First-principles data

Task: estimate the r²SCAN result for BaCO3 (R3m).
Answer: cell volume (hexagonal axes, 15 atoms) 224.7 Å³

Task: estimate the BEEF-vdW result for YPt<sub>2</sub>Si<sub>2</sub> (I4/mmm).
Answer: unit cell volume 174.1 Å³ and number of atoms in the cell 10